Crystal; Space group; Theory; Remark; Result
AcSbTe; I4/mmm; rev-vdW-DF2; -; magnetic moment 0.00 μB per formula unit
Ca(OH)F; P213; r2SCAN; -; net magnetic moment 0.00 μB per formula unit
manganese iron silicide (MnFe3Si4); R3; r2SCAN; -; total spin moment per formula unit 5.11 μB
strontium nickel tantalum oxide (Sr2NiTaO6); I4/m; r2SCAN+U; the magnetic order is undecided; total spin moment per formula unit 1.0 μB
sodium lithium telluride (NaLiTe); Pnma; PBE0; -; magnetic moment per formula unit 0.00 μB
MnPdTe2; P-3m1; PW91; -; total spin moment 3.56 μB/formula unit
Mo-W-Mn-Pt compound Mo2WMn6Pt3; C2/m; r2SCAN; "doubtful; another spin order may be lower"; magnetic moment 11.85 μB/formula unit
scandium nickel antimonide (Sc5Ni2Sb); I4/mcm; r2SCAN; the magnetic order is undecided; total magnetic moment per formula unit 0.37 μB
Pt-Pd-Co compound PtPdCo4; F-43m; AM05; another spin order may be lower; total magnetic moment per formula unit 7.75 μB
Y2SiSe; Cmcm; r2SCAN+rVV10; -; net magnetic moment 0.00 μB per formula unit
CaMgZn4Al4Ge4; P-3m1; r2SCAN; -; net magnetic moment 0.00 μB/formula unit
Y-Mg compound Y5Mg; Cm; r2SCAN; -; net magnetic moment 0.00 μB per formula unit
MgZnO2; Pmc21; HSE06; -; magnetic moment 0.00 μB/formula unit
lithium ruthenium oxide (LiRuO3); R32; r2SCAN; -; magnetic moment 0.00 μB per formula unit
HfNF; R-3m; HSE06; -; total magnetic moment per formula unit 0.00 μB
Rb2MoOBr5; I4mm; r2SCAN+U+rVV10; -; net magnetic moment 0.00 μB per formula unit
Sc-Zr-Ni compound ScZrNi2; Fm-3m; PBEsol; -; net moment per formula unit 0.00 μB
Ni2CrSe4; Imma; r2SCAN; -; net magnetic moment per f.u. 2.35 Bohr magnetons
rubidium barium nickel oxide (RbBaNiO3); Cmce; r2SCAN; -; total magnetic moment 0.00 μB/formula unit
manganese copper cobalt germanide (Mn2CuCoGe2); P-6m2; PBE; another spin order may be lower; net magnetic moment 6.04 μB per formula unit
CdSnO2(OH)2; C2/m; r2SCAN+rVV10; -; net moment 0.00 μB/formula unit
Na4O(NO2)2; Fmmm; r2SCAN+rVV10; -; net magnetic moment 0.00 μB/formula unit
vanadium niobium tantalum oxide (VNb2TaO8); P2/m; PBE; another spin order may be lower; total magnetic moment per formula unit 2.72 μB
lead vanadium oxide (Pb2VO4); I4/mmm; MVS; other calculations of this phase find no net moment; magnetic moment per formula unit 1.00 μB
goethite (iron oxyhydroxide); Pnma; r2SCAN+U; -; magnetic moment 0.00 μB/formula unit
Fe-Pd compound FePd9; P-6m2; PBE; another spin order may be lower; net magnetic moment 5.69 μB/formula unit
Ba2NiF6; I4/mmm; r2SCAN+U; -; magnetic moment 0.00 μB/formula unit
Nb4Cu3; P6/mmm; r2SCAN; -; magnetic moment 0.00 μB/formula unit
FeSi2; P4/mmm; r2SCAN; the magnetic order is undecided; magnetic moment 0.15 μB per formula unit
Os4SeS7; R3; r2SCAN; -; magnetic moment 0.00 μB/formula unit
Ca2Mn3Ni3Al2B2; P6mm; r2SCAN; -; net moment 0.00 μB/formula unit
Pd2I3Br; P2_1; r2SCAN; -; net magnetic moment 0.00 μB per formula unit